| compound | symmetry | functional | cell volume V (Z = 4) [Å³] |
|---|---|---|---|
| Na3POS3 | Cmc21 | r2SCAN meta-GGA | 648.0 |